First-principles data

[r2SCAN] Mo2FeCo3 (space group P63/mmc, no. 194): electric field gradient V_zz at Co = 3.50 ×10²¹ V/m², (V_xx − V_yy)/V_zz at the Co site = 0.93, magnitude of e²qQ/h at the Co site = 35.6 MHz, frequency of the uppermost Co NQR line = 6.91 MHz
[r2SCAN] La2YPt9 (space group R-3m): electric field gradient V_zz at Y = 11.4 ×10²¹ V/m², (V_xx − V_yy)/V_zz at the Y site = 0.00
[r2SCAN+rVV10] Fr2LiNbS4 (space group P-1): electric field gradient V_zz at Li = -0.055 ×10²¹ V/m², (V_xx − V_yy)/V_zz at the Li site = 0.60, magnitude of e²qQ/h at the Li site = 0.053 MHz, frequency of the uppermost Li NQR line = 0.028 MHz, electric field gradient V_zz at Nb = 2.46 ×10²¹ V/m², (V_xx − V_yy)/V_zz at the Nb site = 0.70
[r2SCAN] NiPd3 (space group Pmm2, no. 25): electric field gradient V_zz at Ni = 0.16 ×10²¹ V/m², (V_xx − V_yy)/V_zz at the Ni site = 0.88, magnitude of e²qQ/h at the Ni site = 0.613 MHz, frequency of the uppermost Ni NQR line = 0.343 MHz
[r2SCAN+U] K3TlCu2F9 (space group C2, no. 5): electric field gradient V_zz at Tl = 5.62 ×10²¹ V/m², (V_xx − V_yy)/V_zz at the Tl site = 0.35, electric field gradient V_zz at Cu = -21.5 ×10²¹ V/m², (V_xx − V_yy)/V_zz at the Cu site = 0.68, magnitude of e²qQ/h at the Cu site = 114 MHz, frequency of the uppermost Cu NQR line = 61.5 MHz
[r2SCAN+rVV10] Sb4As3Se (space group Pm, no. 6): electric field gradient V_zz at Se = 7.89 ×10²¹ V/m², (V_xx − V_yy)/V_zz at the Se site = 0.89
[r2SCAN] Zr3Zn4In2 (space group C2/m, no. 12): electric field gradient V_zz at In = 8.40 ×10²¹ V/m², (V_xx − V_yy)/V_zz at the In site = 0.07, magnitude of e²qQ/h at the In site = 157 MHz, frequency of the uppermost In NQR line = 26.1 MHz
[r2SCAN] AgInHfS3 (space group Cmcm, no. 63): electric field gradient V_zz at Hf = 16.1 ×10²¹ V/m², (V_xx − V_yy)/V_zz at the Hf site = 0.07, magnitude of e²qQ/h at the Hf site = 1316 MHz, frequency of the uppermost Hf NQR line = 282 MHz
[r2SCAN] ScHfIrAu (space group P4mm, no. 99): electric field gradient V_zz at Sc = -0.10 ×10²¹ V/m², (V_xx − V_yy)/V_zz at the Sc site = 0.00, magnitude of e²qQ/h at the Sc site = 0.527 MHz, frequency of the uppermost Sc NQR line = 0.113 MHz, (V_xx − V_yy)/V_zz at the Hf site = 0.00
[r2SCAN] CaZrRh2 (space group P4/mmm, no. 123): electric field gradient V_zz at Ca = -1.69 ×10²¹ V/m², (V_xx − V_yy)/V_zz at the Ca site = 0.00, magnitude of e²qQ/h at the Ca site = 1.67 MHz, frequency of the uppermost Ca NQR line = 0.357 MHz, electric field gradient V_zz at Zr = 1.31 ×10²¹ V/m², (V_xx − V_yy)/V_zz at the Zr site = 0.00
[r2SCAN+rVV10] NaAg2YCl6 (space group R3, no. 146): electric field gradient V_zz at Na = 0.062 ×10²¹ V/m², (V_xx − V_yy)/V_zz at the Na site = 0.00, magnitude of e²qQ/h at the Na site = 0.157 MHz, frequency of the uppermost Na NQR line = 0.078 MHz, electric field gradient V_zz at Y = -0.054 ×10²¹ V/m², (V_xx − V_yy)/V_zz at the Y site = 0.00
[r2SCAN+rVV10] Cs2NaInP2 (space group Ibam): electric field gradient V_zz at P = -5.49 ×10²¹ V/m², (V_xx − V_yy)/V_zz at the P site = 0.07
[r2SCAN] Ti6Sn2Sb (space group P-62m, no. 189): electric field gradient V_zz at Sn = 13.4 ×10²¹ V/m², (V_xx − V_yy)/V_zz at the Sn site = 0.00, electric field gradient V_zz at Sb = -7.04 ×10²¹ V/m², (V_xx − V_yy)/V_zz at the Sb site = 0.00, magnitude of e²qQ/h at the Sb site = 92.4 MHz, frequency of the uppermost Sb NQR line = 27.7 MHz
[r2SCAN] Sr2Ni15Zn2 (space group R-3m, no. 166): electric field gradient V_zz at Sr = 5.02 ×10²¹ V/m², (V_xx − V_yy)/V_zz at the Sr site = 0.00, magnitude of e²qQ/h at the Sr site = 37.0 MHz, frequency of the uppermost Sr NQR line = 6.17 MHz, electric field gradient V_zz at Zn = 4.49 ×10²¹ V/m², (V_xx − V_yy)/V_zz at the Zn site = 0.00
[r2SCAN] LaYRh4 (space group F-43m, no. 216): electric field gradient V_zz at La = 0.00 ×10²¹ V/m², electric field gradient V_zz at Y = 0.00 ×10²¹ V/m², electric field gradient V_zz at Rh = -6.87 ×10²¹ V/m², (V_xx − V_yy)/V_zz at the Rh site = 0.00
[r2SCAN] ZrTi2PtN (space group P4/mmm, no. 123): electric field gradient V_zz at Zr = -9.44 ×10²¹ V/m², (V_xx − V_yy)/V_zz at the Zr site = 0.00, magnitude of e²qQ/h at the Zr site = 40.2 MHz, frequency of the uppermost Zr NQR line = 12.1 MHz, electric field gradient V_zz at Ti = -8.91 ×10²¹ V/m², (V_xx − V_yy)/V_zz at the Ti site = 0.01
[r2SCAN+U] MnCrO4 (space group P21/c, no. 14): electric field gradient V_zz at Mn = 2.51 ×10²¹ V/m², (V_xx − V_yy)/V_zz at the Mn site = 0.72, magnitude of e²qQ/h at the Mn site = 20.0 MHz, frequency of the uppermost Mn NQR line = 5.55 MHz, electric field gradient V_zz at Cr = -1.62 ×10²¹ V/m², (V_xx − V_yy)/V_zz at the Cr site = 0.53
[r2SCAN+rVV10] C8H11N3O4Zn (space group P-1, no. 2): electric field gradient V_zz at Zn = 2.98 ×10²¹ V/m², (V_xx − V_yy)/V_zz at the Zn site = 0.17, magnitude of e²qQ/h at the Zn site = 8.80 MHz, frequency of the uppermost Zn NQR line = 2.62 MHz
[r2SCAN] Sc2HfFe (space group Pnma, no. 62): electric field gradient V_zz at Sc = -2.90 ×10²¹ V/m², (V_xx − V_yy)/V_zz at the Sc site = 0.36, magnitude of e²qQ/h at the Sc site = 15.4 MHz, frequency of the uppermost Sc NQR line = 3.26 MHz, electric field gradient V_zz at Hf = -13.8 ×10²¹ V/m², (V_xx − V_yy)/V_zz at the Hf site = 0.51
[r2SCAN] CaPtInSn (space group Cmc21, no. 36): electric field gradient V_zz at Ca = -2.75 ×10²¹ V/m², (V_xx − V_yy)/V_zz at the Ca site = 0.99, magnitude of e²qQ/h at the Ca site = 2.72 MHz, frequency of the uppermost Ca NQR line = 0.521 MHz, electric field gradient V_zz at In = 8.82 ×10²¹ V/m², (V_xx − V_yy)/V_zz at the In site = 0.06
[r2SCAN] Ni3Pt3Al2 (space group Pmmm): electric field gradient V_zz at Al = 0.43 ×10²¹ V/m², magnitude of e²qQ/h at the Al site = 1.52 MHz, frequency of the uppermost Al NQR line = 0.454 MHz
[r2SCAN] Nb5Cr4Mn (space group P4/mmm, no. 123): electric field gradient V_zz at Mn = -1.40 ×10²¹ V/m², (V_xx − V_yy)/V_zz at the Mn site = 0.00, magnitude of e²qQ/h at the Mn site = 11.2 MHz, frequency of the uppermost Mn NQR line = 3.36 MHz
[r2SCAN+rVV10] Rb2TiPoSe2 (space group C2/m, no. 12): electric field gradient V_zz at Ti = 3.86 ×10²¹ V/m², (V_xx − V_yy)/V_zz at the Ti site = 0.52, magnitude of e²qQ/h at the Ti site = 23.1 MHz, frequency of the uppermost Ti NQR line = 4.80 MHz, electric field gradient V_zz at Po = -13.5 ×10²¹ V/m², (V_xx − V_yy)/V_zz at the Po site = 0.67
[r2SCAN] Cs4Rb3AgF8 (space group C2/m, no. 12): electric field gradient V_zz at Ag = 7.52 ×10²¹ V/m², (V_xx − V_yy)/V_zz at the Ag site = 0.17